[DSH] monoclinic ordered In0.25Al0.75P0.5Sb0.5 [Cm], shear strain of +2.25% between the [010] and [001] directions: calculated E_gap = 1.37 eV
[DFT-HSE06] monoclinic cesium sodium lead oxide (CsNaPbO3) [C2/c]: calculated E_gap = 2.49 eV